Calculated properties

- monoclinic Ag3ZrF7 in Cm, monoclinic: DFT-PBEsol unit cell volume (22 atoms) 320.9 Å³
- LaPbSbO6 in P312: DFT-PBEsol unit cell volume 133.4 Å³, number of atoms in the cell 9
- cubic ScTiCo2 in Fm-3m, cubic: DFT (r2SCAN) volume of the conventional unit cell 229.6 Å³, number of formula units Z 4, volume per atom 14.35 Å³
- AgHP2O6 in R32: DFT-PBEsol cell volume (hexagonal axes, Z = 3) 238.8 Å³
- HfRu2Sb in P4/mmm: DFT (r2SCAN) cell volume 66.46 Å³, number of formula units Z 1
- rock-salt YS in Fm-3m, cubic: DFT (LDA) cell volume V 158.8 Å³, number of atoms in the cell 8, volume per atom 19.85 Å³
- tetragonal TaSbO5 in I4mm, tetragonal: DFT-PBEsol volume of the unit cell 259.9 Å³, number of formula units Z 2
- hexagonal HfTaN2 in P-6m2, hexagonal: DFT-PBE unit cell volume (Z = 1) 44.69 Å³
- Nb2RuPd in P4/mmm: DFT (r2SCAN) unit cell volume 64.08 Å³, number of atoms in the cell 4
- orthorhombic CaPrCrO4 in Cmc21, orthorhombic: r2SCAN+U volume of the unit cell (28 atoms) 353.6 Å³
- orthorhombic NaInSb4 in F222, orthorhombic: r2SCAN+rVV10 volume of the unit cell (Z = 4) 818.6 Å³
- LaSc2Ga4 in Immm: PET-MAD-S 1.6 (machine-learned potential) unit cell volume 303.6 Å³, number of formula units Z 2
- trigonal TaV2C in P-3m1, trigonal: DFT (r2SCAN) volume of the conventional unit cell (4 atoms) 51.24 Å³, volume per atom 12.81 Å³
- rhombohedral InTe in R3m, rhombohedral: PET-OMat-S+D3(BJ) (machine-learned potential) unit cell volume (hexagonal axes, 12 atoms) 422.7 Å³, volume per atom 35.23 Å³
- rhombohedral Bi2GeTe4 in R3m, rhombohedral: rev-vdW-DF2 unit-cell volume (hexagonal axes) 690.5 Å³, number of formula units Z 3
- monoclinic Li3GdCl6 in C2/m, monoclinic: r2SCAN+rVV10 unit cell volume 432.6 Å³, number of atoms in the cell 20
- orthorhombic WRh in Pmma, orthorhombic: DFT (r2SCAN) unit-cell volume 58.48 Å³, number of formula units Z 2
- cubic ZnTe: DFT (LDA) cell volume V (Z = 4) 223.5 Å³, volume per atom 27.93 Å³
- L12 YPt3: vdW-DF3-opt2 volume of the conventional unit cell 68.60 Å³, number of atoms in the cell 4
- Hf2MnIr in P4/mmm: DFT (r2SCAN) conventional cell volume 65.52 Å³, number of formula units Z 1
- monoclinic CaMoO4 in C2/m, monoclinic: hybrid DFT (HSE06) cell volume V (48 atoms) 809.8 Å³
- YAsSe in Pnma: DFT (r2SCAN) cell volume V 269.2 Å³, number of formula units Z 4
- rock-salt VO in Fm-3m: revPBE+D3 unit cell volume 73.12 Å³, number of formula units Z 4
- cubic Cu2MnIn in Fm-3m, cubic: DFT-PBEsol cell volume V (16 atoms) 225.8 Å³